Computed values

compound, symmetry, method, VB1–VB2 splitting [eV]
PNH2F2, P21/c, r²SCAN+rVV10, 0.00
KCe2CuS5, I4/mcm, r²SCAN, 0.00
KCdGeAs2, "P-1, triclinic", r²SCAN+rVV10, 0.27
Cs3RbOCl2, "Immm, orthorhombic", r²SCAN+rVV10, 0.31
C10H10BiBr5N2, "P-1, triclinic", r²SCAN+rVV10, 0.01
RbGaSi3O8, P-1, r²SCAN, 0.00
KNaHgSe2, "P2/c, monoclinic", r²SCAN+rVV10, 0.18
Cu2MgO4, I41/a, r²SCAN, 0.15
KAgZrSe3, "Cmcm, orthorhombic", r²SCAN+rVV10, 0.29
TaIrCuGa, "F-43m, cubic", r²SCAN, 0.00
LiGaP2Se6, "P-31c, trigonal", r²SCAN+rVV10, 0.00
La4PtO7, "C2/m, monoclinic", r²SCAN, 0.16
C16H14O2, P21212, r²SCAN+rVV10, 0.00
Rb6HBr3F2, C2/m, r²SCAN+rVV10, 1.06
NaBaInS3, "Cmcm, orthorhombic", r²SCAN+rVV10, 0.00
KNb3O8, "Cmcm, orthorhombic", r²SCAN, 0.00
Sr3TiGe2O9, "P-3m1, trigonal", r²SCAN, 0.00
ZnGaON, "Pmc21, orthorhombic", r²SCAN, 0.01
Y3Ag3Bi4, "I-43d, cubic", r²SCAN+rVV10, 0.00
BaAg2SiSe4, I222, r²SCAN+rVV10, 1.53
InTe, "P-6m2, hexagonal", r²SCAN+rVV10, 0.94
Tl2SrTa2O7, "I4/mmm, tetragonal", r²SCAN, 0.00
K3GaSe3, "P21/c, monoclinic", r²SCAN+rVV10, 0.00
C18H14N2O3S, "P-1, triclinic", r²SCAN+rVV10, 0.07
Rb2In2As2O, C2/m, r²SCAN+rVV10, 0.00
BaAu2SnSeS3, "P1, triclinic", r²SCAN+rVV10, 1.25
NaMo6Cl13, "P-1, triclinic", r²SCAN+U+rVV10, 0.00
Cs2P2Se6, "Immm, orthorhombic", r²SCAN+rVV10, 0.09
Rb4SnS4, P-43n, r²SCAN+rVV10, 0.00
C17H15BF2N2O2, "P-1, triclinic", r²SCAN+rVV10, 0.09
alpha-BeH2, Ibam, r²SCAN, 0.02
CsAuSe2, "P4/mbm, tetragonal", r²SCAN+rVV10, 0.00